Calculated properties

Crystal	Symmetry	Case	Theory	Remark	Result
La2O2(CO3)	C2/c	-	r²SCAN shifted to the HSE06 gap	-	absorption threshold for vertical transitions at α = 1 μm⁻¹ 6.02 eV; theoretical E_onset − E_g 0.55 eV; absorption threshold for vertical transitions at α = 10 μm⁻¹ 6.53 eV; direct absorption coefficient at 589 nm 0.00 per μm; theoretical maximum power conversion efficiency of a 0.5 μm thick solar cell from direct absorption 0.0 %
trigonal As2Cl9Cs3	P-3m1	Ba-for-Cs substitution (site 2 of 2), 1 out of 6	PBEsol+D3(BJ)	doubtful: it includes the strain energy of another functional's geometry	substitutional energy -0.26 eV
monoclinic CuK2O6Pt2	C2/m	-	r²SCAN+U	-	mean atoms-in-molecules (AIM) basin volume for K 18.0 Å3; mean atoms-in-molecules (AIM) basin volume for Cu 9.6 Å3; mean atoms-in-molecules (AIM) basin volume for Pt 13.4 Å3; mean atoms-in-molecules (AIM) basin volume for O 12.7 Å3
monoclinic Ba4BrI2P	P2/m	-	r²SCAN+rVV10	-	volume per atom 38.6 Å³ per atom